Within DFT (r2SCAN), Ba4AlSbO8 (#65) (at 300 K) is found to have a frequency ω at which the normalized cumulative κ_L reaches 50% of 53 cm^-1 and a frequency ω at which the normalized cumulative κ_L reaches 90% of 245 cm^-1. AgCuVO4 (#62) (at 300 K) was studied in DFT (r2SCAN), where its frequency ω at which the normalized cumulative κ_L reaches 50% equals 47 cm^-1 and its frequency ω at which the normalized cumulative κ_L reaches 90% equals 251 cm^-1. Mg3PtO2(BO3)2 (#12) (at 600 K) was studied in DFT (r2SCAN), where its frequency ω at which the normalized cumulative κ_L reaches 50% equals 115 cm^-1 and its frequency ω at which the normalized cumulative κ_L reaches 90% equals 258 cm^-1. Within DFT (r2SCAN), Sc3Al5O12 (#230) (at 300 K) is found to have a frequency ω at which the normalized cumulative κ_L reaches 50% of 74 cm^-1 and a frequency ω at which the normalized cumulative κ_L reaches 90% of 257 cm^-1. Li8NbO6 (#2) (at 300 K) was studied in DFT (r2SCAN), where its frequency ω at which the normalized cumulative κ_L reaches 50% equals 85 cm^-1 and its frequency ω at which the normalized cumulative κ_L reaches 90% equals 288 cm^-1. Within DFT (r2SCAN), Mg2ZnS3 (#9) (at 300 K) is found to have a frequency ω at which the normalized cumulative κ_L reaches 50% of 53 cm^-1 and a frequency ω at which the normalized cumulative κ_L reaches 90% of 134 cm^-1. Ba2YbIrO6 (#225) (at 300 K) was studied in DFT (r2SCAN), where its frequency ω at which the normalized cumulative κ_L reaches 50% equals 84 cm^-1 and its frequency ω at which the normalized cumulative κ_L reaches 90% equals 169 cm^-1. Within DFT (r2SCAN), Sc4C3 (I-43d) (at 300 K) is found to have a frequency ω at which the normalized cumulative κ_L reaches 50% of 118 cm^-1 and a frequency ω at which the normalized cumulative κ_L reaches 90% of 263 cm^-1. In5P3S3 (#25) (at 300 K) was studied in r2SCAN+rVV10, where its frequency ω at which the normalized cumulative κ_L reaches 50% equals 41 cm^-1 and its frequency ω at which the normalized cumulative κ_L reaches 90% equals 94 cm^-1. Within DFT (r2SCAN), GeRuS (#31) (at 300 K) is found to have a frequency ω at which the normalized cumulative κ_L reaches 50% of 90 cm^-1 and a frequency ω at which the normalized cumulative κ_L reaches 90% of 177 cm^-1. PbZr3O4F6 (Fm-3m) (at 300 K) was studied in DFT (r2SCAN), where its frequency ω at which the normalized cumulative κ_L reaches 50% equals 97 cm^-1 and its frequency ω at which the normalized cumulative κ_L reaches 90% equals 272 cm^-1. LaTi(PO4)2 (C2) (at 600 K) was studied in r2SCAN+U, where its frequency ω at which the normalized cumulative κ_L reaches 50% equals 68 cm^-1 and its frequency ω at which the normalized cumulative κ_L reaches 90% equals 440 cm^-1. Within r2SCAN+U, MgMnSi2O6 (#15) (at 600 K) is found to have a frequency ω at which the normalized cumulative κ_L reaches 50% of 94 cm^-1 and a frequency ω at which the normalized cumulative κ_L reaches 90% of 500 cm^-1. Within DFT (r2SCAN), Tb2O2S (#164) (at 300 K) is found to have a frequency ω at which the normalized cumulative κ_L reaches 50% of 71 cm^-1 and a frequency ω at which the normalized cumulative κ_L reaches 90% of 147 cm^-1. Mg2NiNb2O8 (#15) (at 300 K) was studied in r2SCAN+U, where its frequency ω at which the normalized cumulative κ_L reaches 50% equals 70 cm^-1 and its frequency ω at which the normalized cumulative κ_L reaches 90% equals 236 cm^-1. Within DFT (r2SCAN), Sr2CuO3 (Immm) (at 600 K) is found to have a frequency ω at which the normalized cumulative κ_L reaches 50% of 76 cm^-1 and a frequency ω at which the normalized cumulative κ_L reaches 90% of 230 cm^-1. ZnSnSbAs (#160) (at 600 K) was studied in r2SCAN+rVV10, where its frequency ω at which the normalized cumulative κ_L reaches 50% equals 37 cm^-1 and its frequency ω at which the normalized cumulative κ_L reaches 90% equals 73 cm^-1. La2Cu2O5 (C2/m) (at 300 K) was studied in DFT (r2SCAN), where its frequency ω at which the normalized cumulative κ_L reaches 50% equals 60 cm^-1 and its frequency ω at which the normalized cumulative κ_L reaches 90% equals 207 cm^-1. BaAl2Te2Se2 (#66) (at 600 K) was studied in r2SCAN+rVV10, where its frequency ω at which the normalized cumulative κ_L reaches 50% equals 34 cm^-1 and its frequency ω at which the normalized cumulative κ_L reaches 90% equals 156 cm^-1. Within r2SCAN+rVV10, AgAlP2S6 (#5) (at 300 K) is found to have a frequency ω at which the normalized cumulative κ_L reaches 50% of 39 cm^-1 and a frequency ω at which the normalized cumulative κ_L reaches 90% of 150 cm^-1. ordered Al2CSe0.5S0.5 (#82) (at 600 K) was studied in DFT (r2SCAN), where its frequency ω at which the normalized cumulative κ_L reaches 50% equals 94 cm^-1 and its frequency ω at which the normalized cumulative κ_L reaches 90% equals 238 cm^-1. Within r2SCAN+rVV10, AgGaSiSe4 (#82) (at 300 K) is found to have a frequency ω at which the normalized cumulative κ_L reaches 50% of 25 cm^-1 and a frequency ω at which the normalized cumulative κ_L reaches 90% of 74 cm^-1. LaAgO2 (#194) (at 300 K) was studied in DFT (r2SCAN), where its frequency ω at which the normalized cumulative κ_L reaches 50% equals 40 cm^-1 and its frequency ω at which the normalized cumulative κ_L reaches 90% equals 125 cm^-1. AgTeO4 (#14) (at 600 K) was studied in DFT (r2SCAN), where its frequency ω at which the normalized cumulative κ_L reaches 50% equals 71 cm^-1 and its frequency ω at which the normalized cumulative κ_L reaches 90% equals 180 cm^-1. Within DFT (r2SCAN), MgHfO3 (#148) (at 300 K) is found to have a frequency ω at which the normalized cumulative κ_L reaches 50% of 57 cm^-1 and a frequency ω at which the normalized cumulative κ_L reaches 90% of 174 cm^-1. RuAsTe (#14) (at 300 K) was studied in DFT (r2SCAN), where its frequency ω at which the normalized cumulative κ_L reaches 50% equals 73 cm^-1 and its frequency ω at which the normalized cumulative κ_L reaches 90% equals 166 cm^-1. Within DFT (r2SCAN), Mg2CdO3 (P-3m1) (at 300 K) is found to have a frequency ω at which the normalized cumulative κ_L reaches 50% of 98 cm^-1 and a frequency ω at which the normalized cumulative κ_L reaches 90% of 325 cm^-1. Within DFT (r2SCAN), Y2Si3O3N4 (P-421m) (at 600 K) is found to have a frequency ω at which the normalized cumulative κ_L reaches 50% of 79 cm^-1 and a frequency ω at which the normalized cumulative κ_L reaches 90% of 573 cm^-1. YTiSbO6 (#163) (at 600 K) was studied in DFT (r2SCAN), where its frequency ω at which the normalized cumulative κ_L reaches 50% equals 72 cm^-1 and its frequency ω at which the normalized cumulative κ_L reaches 90% equals 200 cm^-1. SrDy2S4 (#62) (at 600 K) was studied in DFT (r2SCAN), where its frequency ω at which the normalized cumulative κ_L reaches 50% equals 41 cm^-1 and its frequency ω at which the normalized cumulative κ_L reaches 90% equals 104 cm^-1. Within r2SCAN+rVV10, GeS (P63mc) (at 600 K) is found to have a frequency ω at which the normalized cumulative κ_L reaches 50% of 63 cm^-1 and a frequency ω at which the normalized cumulative κ_L reaches 90% of 113 cm^-1. Gd3CuGeS7 (#173) (at 600 K) was studied in DFT (r2SCAN), where its frequency ω at which the normalized cumulative κ_L reaches 50% equals 36 cm^-1 and its frequency ω at which the normalized cumulative κ_L reaches 90% equals 79 cm^-1.